Computed values

| Crystal | Space group | Method | Result |
|---|---|---|---|
| Mg6Ni16P7 | Fm-3m | DFT-r2SCAN | cell volume (Z = 4) 1360 Å³ |
| lithium ozonide (LiO3) | Imm2 | MS0 | cell volume (8 atoms) 74.87 Å³ |
| BaSrZr2O6 | P4/mmm | LAK | cell volume 149.1 Å³; number of atoms in the cell 10; volume per atom 14.91 Å³ |
| BiRhS | P213 | DFT-r2SCAN | cell volume 236.6 Å³; number of atoms in the cell 12; volume per atom 19.72 Å³ |
| Al4NP2Sb | P1 | PET-OMAD-S (machine-learned potential) | cell volume (16 atoms) 320.3 Å³ |
| Ni5Pd | P-3m1 | MACE-MPA-0 (machine-learned potential) | cell volume (12 atoms) 141.8 Å³ |
| Sr2K3TlO4 | Cm | r2SCAN+D3(BJ) | cell volume (Z = 2) 417.7 Å³ |
| AuAg8 | I4/mmm | PET-MAD-S 1.6 (machine-learned potential) | cell volume 314.8 Å³; number of atoms in the cell 18 |
| KLiY2O4 | R3m | DFT-r2SCAN | cell volume (hexagonal axes) 352.3 Å³; number of atoms in the cell 24; volume per atom 14.68 Å³ |
| MgAl2Se4 | Cmmm | r2SCAN+rVV10 | cell volume 326.5 Å³; number of atoms in the cell 14; volume per atom 23.32 Å³ |
| Sb2ScAlO6 | R3m | PET-MAD-S 1.6 (machine-learned potential) | cell volume (hexagonal axes) 388.8 Å³; number of atoms in the cell 30; volume per atom 12.96 Å³ |
| manganese tellurite (MnTeO3) | Pnma | PBE+U | cell volume (Z = 4) 269.4 Å³ |